First-principles data

| Crystal | Symmetry | Method | G [GPa] | Young modulus [GPa] |
|---|---|---|---|---|
| FeNi2Rh | P4/mmm | r2SCAN meta-GGA | 103 | 267 |